Calculations on Co₂LaAs₃ in Pbcm with r2SCAN+rVV10 yield a unit-cell volume of 831.4 Å³, a number of formula units Z of 8 and a volume per atom of 17.32 Å³.